compound	symmetry	theory	result
Mg2MnNbN4	P2/m, #10	r2SCAN	site-projected magnetic moment of Mn 3.17 μB; site-projected magnetic moment of Nb 0.05 μB
MnFe2CuN	P4/mmm, #123	r2SCAN	site-projected magnetic moment of Mn 3.14 μB; site-projected magnetic moment of Fe 2.50 μB; site-projected magnetic moment of Cu 0.08 μB
AcGaIO6	P312, #149	r2SCAN	site-projected magnetic moment of I 0.11 μB; site-projected magnetic moment of O 0.12 μB
Sc2NiGe2	C2/m, #12	r2SCAN	site-projected magnetic moment of Ni 0.06 μB
Ba2Cu3O4F2	I4/mmm, #139	r2SCAN	site-projected magnetic moment of O 0.09 μB
K3CoO3	P6_3/m, #176	r2SCAN+U	site-projected magnetic moment of Co 2.65 μB; site-projected magnetic moment of O 0.32 μB
NiCoSb2S2	P2_1, #4	r2SCAN	site-projected magnetic moment of Ni 0.53 μB; site-projected magnetic moment of Co 0.64 μB
La11Mg9Co4	Cmmm, #65	r2SCAN	site-projected magnetic moment of Co 1.55 μB